{"formula": "Nb2Si25C27", "sg": "R3m", "case": "two solute atoms far from each other", "xc": "HSE06", "remark": "doubtful: the moment doesn't fit the electron count, so bands are partly filled on this k-mesh", "theoretical largest gap near E_F [eV]": 2.195, "theoretical occupied-unoccupied gap [eV]": 0.000, "total spin moment m_s of the cell [Bohr magnetons]": 1.25, "max. atomic spin moment m_s [Bohr magnetons]": 0.422}
{"formula": "Ag8TiS6", "sg": "Pna21", "xc": "r2SCAN", "incompressibility [GPa]": 51}
{"formula": "Cs2TlCrCl6", "sg": "Fm-3m", "xc": "r²SCAN+U+rVV10", "average volume per atom [Å^3/atom]": 30.2}
{"formula": "Y2ZnSi2", "sg": "C2/m", "xc": "r2SCAN", "imaginary part of the dielectric constant due to interband transitions at 3 eV": 13, "imaginary part of the dielectric constant due to interband transitions at 5 eV": 9.6}
{"formula": "CaZr4O9 (calcium zirconium oxide)", "sg": "C2/m", "case": "negative charge carriers (e⁻)", "xc": "r²SCAN + SOC", "maximum S²σ/τ at 300 K [×10¹⁰ W/(m K² s)]": 4.5, "maximum S²σ/τ at 600 K [×10¹⁰ W/(m K² s)]": 9.2, "maximum S²σ/τ at 900 K [×10¹⁰ W/(m K² s)]": 13}
{"formula": "MgRh4Zn5", "sg": "C2/m", "xc": "r2SCAN", "Rh 4d projected DOS at the Fermi level (states/eV per Rh atom)": 0.25, "Zn 3d projected DOS at the Fermi level (states/eV per Zn atom)": 0.009}
{"formula": "Pmmn CuTe(001) on Pnna GeAsSe(001)", "xc": "r²SCAN+rVV10 with HSE06 band edges", "remark": "this method failed a lab check: a barrier's change between two metals on one substrate", "electron injection barrier [eV]": 1.04, "hole injection barrier [eV]": 1.24}
{"formula": "MnInO3", "sg": "P63/mmc", "xc": "GW (G0W0@r²SCAN)", "theoretical direct band gap [eV]": 1.64, "theoretical band-gap energy (incl. SOC) [eV]": 1.42, "renormalisation factor Z at the valence-band maximum": 0.70, "quasiparticle renormalization factor Z at the CBM": 0.72}
{"formula": "GeH3Cl (chlorogermane)", "sg": "Cmc21", "xc": "HLE17", "remark": "doubtful", "direction-averaged hole mass m_h (harmonic mean) [m_0]": 2.206}
{"formula": "CaMoN3 (calcium molybdenum nitride)", "sg": "C2/m", "xc": "r2SCAN", "band gap E_g neglecting spin-orbit coupling (r2SCAN) [eV]": 1.17}
{"formula": "Sr4RhCuZn2", "sg": "P-6m2", "xc": "r²SCAN+rVV10", "distance to the convex hull [meV atom⁻¹]": 0.0, "crystal binding energy relative to isolated atoms [eV atom⁻¹]": 2.87, "calculated density [g cm⁻³]": 4.19}
{"formula": "CuCd2GaTe4", "sg": "I-42m", "xc": "optB88-vdW", "average volume per atom [Å^3/atom]": 31.9}
{"formula": "MoPt2Si3 (molybdenum platinum silicide)", "sg": "Pmc21", "xc": "r2SCAN", "incompressibility [GPa]": 208}
{"formula": "TaTcS4 (tantalum technetium sulfide)", "sg": "Pm", "xc": "r²SCAN+rVV10", "hole density-of-states effective mass [m_0]": 1.0, "N_V (300 K) [cm^-3]": 2.6e+19, "splitting of the top two valence bands [eV]": 1.29}
{"formula": "intermetallic CaTiTaIr2", "sg": "I-4m2", "xc": "r2SCAN", "volume-specific absorption cross-section σ_abs/V of a small sphere in H₂O (400–700 nm) [μm²/μm³]": 14, "volume-specific absorption cross-section σ_abs/V of a small sphere in H₂O (700–1350 nm) [μm²/μm³]": 7.7}
{"formula": "Li5NpN4 (lithium neptunium nitride)", "sg": "Immm", "xc": "r²SCAN shifted to the HSE06 gap", "theoretical absorption edge offset above E_g [eV]": 0.33, "photon energy at which the direct absorption coefficient reaches 10 μm⁻¹ [eV]": 2.31, "direct optical absorption coefficient α at λ = 589 nm [per μm]": 0.58, "ideal solar cell efficiency for a 0.5 μm thick absorber with direct absorption only [%]": 17.7}
{"formula": "C12H20N2O2S", "sg": "P21", "xc": "r²SCAN+rVV10", "a-axis hole effective mass [m_0]": 3.8, "hole effective mass along the b axis [m_0]": 15}
{"formula": "intermetallic SrCu2Al3", "sg": "P6/mmm", "xc": "SevenNet-l3i5 (machine-learned potential)", "average volume per atom [Å^3/atom]": 18.4}
{"formula": "intermetallic Ba4SrGa5Sn (0001)", "sg": "P-6m2", "case": "top layer BaGa, then 3 Ga and, on the other side, top layer Ba, then SrSn", "xc": "r2SCAN", "avg. surface energy γ_s [J/m^2]": 0.60, "mean direction-averaged surface stress (tensile positive) [N/m]": 0.7}
{"formula": "intermetallic Mg2Ag3PdAl4", "sg": "P1", "case": "+2.4% [100] uniaxial strain", "xc": "r2SCAN", "electronic DOS in a window of about ±0.2 eV centered on the Fermi energy [states/eV per atom]": 0.273, "strain energy E_s [meV atom⁻¹]": 3.030, "uniaxial stress σ (positive in tension) [GPa]": 2.051}
{"formula": "Sr2Rh7P6 (strontium rhodium phosphide)", "sg": "P-421m", "xc": "r2SCAN", "imaginary part of the dielectric constant due to interband transitions at 3 eV": 13, "imaginary part of the dielectric constant due to interband transitions at 5 eV": 6.4}
{"formula": "intermetallic ZrTiZnIn", "sg": "P4mm", "xc": "r2SCAN", "real part of the dielectric function at 633 nm": 0.62, "absorptive part ε_2 of the complex permittivity for 633 nm light": 17}
{"formula": "GeSi2O6", "sg": "C222", "case": "+0.8% biaxial strain in the (001) plane", "xc": "mBJ", "CBM effective mass [m_0]": 0.66}
{"formula": "SrFeCoSi2 (strontium iron cobalt silicide)", "sg": "I-4m2", "case": "+2.25% equibiaxial strain in (001), other strain components zero", "xc": "PET-OMat-S (machine-learned potential)", "frequency of the lowest Γ-point optical mode (negative values denote imaginary frequencies) [cm-1]": 133.9}